First-principles data

When MgTiNi2Sb2 in I-42d is calculated with r²SCAN+rVV10, the conventional cell volume (Z = 4) is 418.6 Å³. When NbSe3 in P21/m is calculated with LDA, the cell volume V is 490.6 Å³, the number of atoms in the cell is 24 and the volume per atom is 20.44 Å³.